cubic TaFeOsGa (space group F$\bar{4}$3m) | DFT (r2SCAN) | E above hull 43 meV per atom | cohesive energy E$_{c}$ 6.15 eV atom⁻¹ | mass density 14.81 g/cm^3 | formation energy with SOC -0.256 eV atom⁻¹
rhombohedral TlErIn$_{2}$Br$_{6}$ (space group R3) | r²SCAN+rVV10 (remark: 4f levels left out) | E above hull 39 meV per atom | mass density 5.18 g/cm^3 | formation energy with SOC -1.280 eV atom⁻¹
monoclinic Rb$_{2}$TbErSe$_{4}$ (space group P2/m) | r²SCAN+rVV10 (remark: 4f levels left out) | E above hull 1 meV per atom | mass density 5.65 g/cm^3
monoclinic CaPu$_{2}$B$_{10}$O$_{19}$ (space group C2) | DFT (r2SCAN) | E above hull 0.0 meV per atom | cohesive energy E$_{c}$ 6.74 eV atom⁻¹ | mass density 4.83 g/cm^3 | formation energy with SOC -2.847 eV atom⁻¹
tetragonal Na$_{2}$PuF$_{8}$ (space group I4/mmm) | DFT (r2SCAN) | E above hull 47 meV per atom | cohesive energy E$_{c}$ 4.11 eV atom⁻¹ | mass density 4.68 g/cm^3 | formation energy with SOC -3.017 eV atom⁻¹
RbPmSe2 (space group R-3m) | r²SCAN+rVV10 (remark: 4f levels left out) | E above hull 0.0 meV per atom | mass density 5.08 g/cm^3
CsCrTe2O8 (space group P-3) | DFT (r2SCAN) | E above hull 177 meV per atom | cohesive energy E$_{c}$ 3.98 eV atom⁻¹ | mass density 4.36 g/cm^3 | formation energy with SOC -1.351 eV atom⁻¹
Mg7(HPO4)4(PO4)2 (space group P-1) | DFT (r2SCAN) | E above hull 0.0 meV per atom | cohesive energy E$_{c}$ 5.24 eV atom⁻¹ | mass density 2.97 g/cm^3
monoclinic Na$_{3}$PaPu$_{2}$N$_{6}$ (space group C2/m) | DFT (r2SCAN) | E above hull 12 meV per atom | cohesive energy E$_{c}$ 4.84 eV atom⁻¹ | mass density 8.06 g/cm^3 | formation energy with SOC -1.158 eV atom⁻¹
Ba8PtAg2 (space group C2/m) | DFT (r2SCAN) | E above hull 29 meV per atom | cohesive energy E$_{c}$ 2.80 eV atom⁻¹ | mass density 4.50 g/cm^3 | formation energy with SOC -0.267 eV atom⁻¹
orthorhombic LaScSe$_{3}$ (space group Pnma) | r²SCAN+rVV10 | E above hull 21 meV per atom | cohesive energy E$_{c}$ 5.48 eV atom⁻¹ | mass density 5.74 g/cm^3
In4SnS4 (space group Pa-3) | r²SCAN+rVV10 | E above hull 0.0 meV per atom | cohesive energy E$_{c}$ 3.58 eV atom⁻¹ | mass density 4.90 g/cm^3 | formation energy with SOC -0.651 eV atom⁻¹; vs lab value: In4SnS4 (cubic): density 4.981 g/cm³ (calculated from X-ray cell)
NaFeF6 (space group P42nm) | r²SCAN+U | E above hull 13 meV per atom | mass density 2.78 g/cm^3
orthorhombic GaAlS$_{3}$ (space group Pnma) | DFT (r2SCAN) | E above hull 0.0 meV per atom | cohesive energy E$_{c}$ 4.09 eV atom⁻¹ | mass density 3.07 g/cm^3
rhombohedral (S$_{8}$)$_{3}$(PBr$_{3}$) (space group R3m) | r²SCAN+rVV10 | E above hull 8 meV per atom | cohesive energy E$_{c}$ 2.98 eV atom⁻¹ | mass density 2.34 g/cm^3
monoclinic Y$_{2}$Cl$_{3}$ (yttrium sesquichloride) (space group C2/m) | r²SCAN+rVV10 | E above hull 0.0 meV per atom | cohesive energy E$_{c}$ 4.76 eV atom⁻¹ | mass density 3.69 g/cm^3
tetragonal CsTl$_{2}$MnCl$_{5}$ (space group I4/mcm) | r²SCAN+U+rVV10 | E above hull 27 meV per atom | mass density 4.84 g/cm^3 | formation energy with SOC -1.548 eV atom⁻¹
Am4Zr3TiO14 (space group R-3m) | DFT (r2SCAN) | E above hull 5 meV per atom | cohesive energy E$_{c}$ 6.71 eV atom⁻¹ | mass density 8.55 g/cm^3 | formation energy with SOC -3.518 eV atom⁻¹
Tl3Br7Cl (space group Cm) | r²SCAN+rVV10 | E above hull 68 meV per atom | cohesive energy E$_{c}$ 2.30 eV atom⁻¹ | mass density 5.69 g/cm^3 | formation energy with SOC -0.571 eV atom⁻¹
langbeinite-type Rb$_{2}$Ca$_{2}$(SO$_{4}$)$_{3}$ | DFT (r2SCAN) | E above hull 2 meV per atom | cohesive energy E$_{c}$ 4.82 eV atom⁻¹ | mass density 3.00 g/cm^3
SrPbBr2F2 (space group P4mm) | DFT (r2SCAN) | E above hull 30 meV per atom | cohesive energy E$_{c}$ 4.13 eV atom⁻¹ | mass density 6.13 g/cm^3 | formation energy with SOC -2.565 eV atom⁻¹
monoclinic La$_{3}$CuSe$_{6}$ (space group P2$_{1}$/m) | r²SCAN+rVV10 | E above hull 9 meV per atom | cohesive energy E$_{c}$ 5.14 eV atom⁻¹ | mass density 6.14 g/cm^3
breyite (calcium metasilicate) | DFT (r2SCAN) | E above hull 14 meV per atom | cohesive energy E$_{c}$ 6.32 eV atom⁻¹ | mass density 3.08 g/cm^3; vs lab value: density 2.9 g/cm³ (wollastonite, specific gravity)
MgNi3(P2O7)2 (space group P21/c) | r²SCAN+U | E above hull 40 meV per atom | mass density 3.95 g/cm^3
Bi2Pd(SeO3)4 (space group P21/c) | DFT (r2SCAN) | E above hull 0.0 meV per atom | cohesive energy E$_{c}$ 3.74 eV atom⁻¹ | mass density 5.71 g/cm^3 | formation energy with SOC -0.898 eV atom⁻¹
Pr2SmN3 (space group P-3m1) | DFT (r2SCAN) (remark: 4f levels left out) | E above hull 7 meV per atom | mass density 7.63 g/cm^3
Sc3SnS6 (space group R-3) | DFT (r2SCAN) | E above hull 108 meV per atom | cohesive energy E$_{c}$ 4.97 eV atom⁻¹ | mass density 3.31 g/cm^3 | formation energy with SOC -1.661 eV atom⁻¹
Nd2AlO3N (space group I4mm) | DFT (r2SCAN) (remark: 4f levels left out) | E above hull 22 meV per atom | mass density 7.26 g/cm^3; vs lab value: density 7.05 g/cm³ (tetragonal, experimental, not X-ray)
Rb3Co2F7 (space group I4/mmm) | r²SCAN+U | E above hull 0.0 meV per atom | mass density 4.50 g/cm^3
orthorhombic LiTiO(AsO$_{4}$) (lithium titanyl arsenate) (space group Pnma) | DFT (r2SCAN) | E above hull 0.0 meV per atom | cohesive energy E$_{c}$ 5.26 eV atom⁻¹ | mass density 3.78 g/cm^3
monoclinic Hf$_{2}$Rh$_{2}$SbAs (space group Pm) | DFT (r2SCAN) | E above hull 17 meV per atom | cohesive energy E$_{c}$ 5.88 eV atom⁻¹ | mass density 10.79 g/cm^3 | formation energy with SOC -1.045 eV atom⁻¹
La2CoMnO6 (space group R-3) | r²SCAN+U | E above hull 0.0 meV per atom | mass density 6.86 g/cm^3